Simulation summary

According to r²SCAN, Bi1 Mn1 Po2 V2 (space group P-3m1) has a self-consistent anisotropy field in r2SCAN of -38.5 T, a self-consistent magnetic hardness κ in r2SCAN of 0.00, a self-consistent bound on the energy product in r2SCAN of 0 kJ/m³ and a magnetisation μ0M in r2SCAN of 0.32 T.